Calculated properties

monoclinic O6Sr2TaV [C2/m, No. 12] by PBE => formation energy from the elements -2.9 eV per atom
orthorhombic LiMnO4V [Cmcm, No. 63], gap: HSE06, wavelength: 589, thickness: 500 by r²SCAN+U with independent particles and HSE06's gap => IPA optical dielectric constant 4.37
monoclinic AlN6Sc3Y2 [C2/m, No. 12], neutral Sc vacancy defect (site 2 of 2), 36-atom supercell by PBE (remark: doubtful) => total spin magnetic moment of the cell 0.268 μB, highest spin magnetic moment among all atomic sites 0.044 μB
perovskite N3TaTh by r2SCAN => net magnetization 0.0 Bohr magnetons per atom